At the r²SCAN+rVV10 level, amorphous La73Hf27 oxide (remark: a learned potential made the glass) shows a Cahill-Pohl minimum thermal conductivity at 300 K of 0.72 W m-1 K-1, a high-temperature minimum thermal conductivity (Cahill model) of 0.78 W m-1 K-1, a compressional wave velocity of 4.41 km s⁻¹ and a shear-wave velocity V_S of 2.22 km s⁻¹.